Calculated properties

[r²SCAN] Ga4MnPt3Y2 (space group #115): energy above the convex hull = 31 meV/atom, cohesive energy of the solid = 4.92 eV per atom, DOS at the Fermi level = 0.56 per eV per atom, bare electronic specific heat coefficient γ = 13.1 mJ/(mol K²), theoretical density = 9.94 g/cc, formation energy per atom including spin-orbit coupling = -0.925 eV per atom
[PBEsol+DMFT] Ru2Co5 (space group R-3m), (0001) surface, 14.2 Å film: Sommerfeld coefficient γ = 83.93 mJ/(mol K²)
[PBEsol+DMFT] Fe3GaSn2 (space group #191) (remark: not the ground state): Sommerfeld coefficient γ = 165.24 mJ/(mol K²)
[r²SCAN] PRu2 (space group #62): energy above the convex hull = 21 meV/atom, cohesive energy of the solid = 5.77 eV per atom, DOS at the Fermi level = 0.67 per eV per atom, bare electronic specific heat coefficient γ = 4.77 mJ/(mol K²), theoretical density = 9.82 g/cc [measured: density 9.855 g/cm³ (x-ray)]
[r²SCAN] Co2LaSi (space group #194): energy above the convex hull = 102 meV/atom, cohesive energy of the solid = 4.89 eV per atom, DOS at the Fermi level = 0.80 per eV per atom, bare electronic specific heat coefficient γ = 7.52 mJ/(mol K²), theoretical density = 6.38 g/cc
[a learned potential, harmonic, at constant volume, without any electrons' part, on a structure that the potential relaxed and DFT didn't] B2F8Mg (space group #12): MLIP harmonic CV(298 K) = 185 J/(mol K)
[r²SCAN+DMFT at 600 K with a fixed double counting] Ni2Zn11 (space group #217): magnetic-ion character at the poorer band edge in DMFT, set to 0 if gapless or if a wide band determines the gap = 0.00 %, electronic heat capacity coefficient by DMFT = 3.5 mJ/(mol K²)
[r²SCAN] As4MgPd3Sr2 (space group #115): energy above the convex hull = 42 meV/atom, cohesive energy of the solid = 3.79 eV per atom, DOS at the Fermi level = 0.29 per eV per atom, bare electronic specific heat coefficient γ = 6.9 mJ/(mol K²), theoretical density = 6.59 g/cc
[r²SCAN] La8Zn2Al (space group C2/m): energy above the convex hull = 31 meV/atom, cohesive energy of the solid = 3.65 eV per atom, DOS at the Fermi level = 0.95 per eV per atom, bare electronic specific heat coefficient γ = 24.6 mJ/(mol K²), theoretical density = 6.15 g/cc
[PBEsol+DMFT] HfMoNb (space group P4/nmm): Sommerfeld coefficient γ = 8.640 mJ/(mol K²)
[PBEsol+DMFT] BaTiSe3 (space group Pm-3m): Sommerfeld coefficient γ = 3.420 mJ/(mol K²)
[harmonic phonons in HSE06 (as a correction to r²SCAN's)] Mg6O8Si (space group #225): vibrational contribution to the entropy at T = 298 K at the HSE06 level = 186 J/(mol K), harmonic vibrational specific heat Cv at T = 298 K calculated with HSE06 = 260 J/(mol K), HSE06 ratio of the top to the bottom of the first phonon gap (1 if gapless) = 1, highest Γ-point phonon frequency without LO-TO splitting (HSE06) = 670 cm^-1, HSE06 imaginary soft-mode frequency (most negative value, 0 if none) = 0 cm^-1, minimum Γ-point optical mode frequency with the HSE06 hybrid functional (imaginary modes negative) = 217 cm^-1
[PBEsol+DMFT] Co4Pd4PtRu4 (space group #87): Sommerfeld coefficient γ = 120.28 mJ/(mol K²)
[PBEsol+DMFT] CCuNb2S2 (space group #156), at 2.5 GPa: Sommerfeld coefficient γ = 3.966 mJ/(mol K²)
[PBEsol+DMFT] MgFeNi2C (space group P4/mmm): Sommerfeld coefficient γ = 9.480 mJ/(mol K²)
[r²SCAN+rVV10] HgSnSe (space group P3m1): vib. entropy (50 K) = 39.0 J/(mol K), vib. entropy (100 K) = 80.1 J/(mol K), vib. entropy (200 K) = 128.7 J/(mol K), vib. entropy (298 K) = 158.1 J/(mol K), vib. entropy (600 K) = 210.0 J/(mol K), vib. entropy (1000 K) = 248.1 J/(mol K)
[GGA-PBEsol] TiVSi2 (space group P2/m): wavenumber of the lowest-lying optical phonon at the Brillouin zone centre (negative if imaginary) = 88.95 cm^-1, direction-averaged CLTE at 300 K = 12.38 ppm/°C, heat-capacity-weighted average of the mode Grüneisen parameters at 300 K = 1.988, Cp at 300 K = 91.56 J/(mol K), S(298.15 K) = 97.64 J/(mol K)
[r²SCAN] Au4Ba2GeSn3 (space group #115): energy above the convex hull = 14 meV/atom, cohesive energy of the solid = 3.74 eV per atom, DOS at the Fermi level = 0.42 per eV per atom, bare electronic specific heat coefficient γ = 9.8 mJ/(mol K²), theoretical density = 9.69 g/cc, formation energy per atom including spin-orbit coupling = -0.610 eV per atom
[PET-MAD, by thermodynamic integration] T2-B2SiTa5 (space group #140): m.p. (universal ML force field) = 2834 K, melting enthalpy ΔHm from a foundation-model potential = 414.4 kJ/mol, ΔV_fus/V from a universal MLIP = 7.0 %
[PBEsol+DMFT] YNiSi2 (space group R-3m): Sommerfeld coefficient γ = 3.180 mJ/(mol K²)
[r²SCAN] Dy2W3O12 (space group C2/c): molar heat capacity at constant volume at 50 K = 66 J/(mol K), molar heat capacity at constant volume at 100 K = 150 J/(mol K), molar heat capacity at constant volume at 200 K = 255 J/(mol K), molar heat capacity at constant volume at 298 K = 313 J/(mol K), molar heat capacity at constant volume at 600 K = 384 J/(mol K), molar heat capacity at constant volume at 1000 K = 408 J/(mol K)
[r²SCAN] AuHf6Sn2 (space group #189): energy above the convex hull = 17 meV/atom, cohesive energy of the solid = 5.74 eV per atom, DOS at the Fermi level = 0.60 per eV per atom, bare electronic specific heat coefficient γ = 12.78 mJ/(mol K²), theoretical density = 12.9 g/cc, formation energy per atom including spin-orbit coupling = -0.413 eV per atom
[r²SCAN] Tb2Pd2In (space group P4/mbm): energy above the convex hull = 0.0 meV/atom, DOS at the Fermi level = 0.50 per eV per atom, bare electronic specific heat coefficient γ = 5.95 mJ/(mol K²), theoretical density = 9.76 g/cc
[PBEsol+DMFT] Cd2CuMgSe4 (space group #121): Sommerfeld coefficient γ = 11.656 mJ/(mol K²)
[r²SCAN] MgPd2Al2 (space group P4/mbm): energy above the convex hull = 49 meV/atom, cohesive energy of the solid = 4.14 eV per atom, DOS at the Fermi level = 0.23 per eV per atom, bare electronic specific heat coefficient γ = 2.70 mJ/(mol K²), theoretical density = 6.20 g/cc
[PBEsol+DMFT] BaPRu2Si (space group #107): Sommerfeld coefficient γ = 4.670 mJ/(mol K²)
[PBEsol+DMFT] HfMn2Ru2Ti2Zr (space group #115): Sommerfeld coefficient γ = 26.536 mJ/(mol K²)
[PBEsol+DMFT] HfNiP (space group P-6m2), +2.4% biaxial strain in the (0001) plane: Sommerfeld coefficient γ = 4.683 mJ/(mol K²)
[r²SCAN] Fe3Ga2 (space group #166): energy above the convex hull = 64 meV/atom, cohesive energy of the solid = 3.99 eV per atom, DOS at the Fermi level = 0.48 per eV per atom, bare electronic specific heat coefficient γ = 5.60 mJ/(mol K²), theoretical density = 7.44 g/cc
[r²SCAN, harmonic, at constant volume] F6SnTi (space group #1): CV(298 K) from r2SCAN harmonic phonons = 168.8 J/(mol K)
[r²SCAN+U] CoO3Te (space group #62): molar heat capacity at constant volume at 50 K = 17.0 J/(mol K), molar heat capacity at constant volume at 100 K = 46.0 J/(mol K), molar heat capacity at constant volume at 200 K = 82.5 J/(mol K), molar heat capacity at constant volume at 298 K = 100.0 J/(mol K), molar heat capacity at constant volume at 600 K = 117.0 J/(mol K), molar heat capacity at constant volume at 1000 K = 122.0 J/(mol K)
[PBEsol+DMFT] NTi2 (space group #164): Sommerfeld coefficient γ = 11.058 mJ/(mol K²)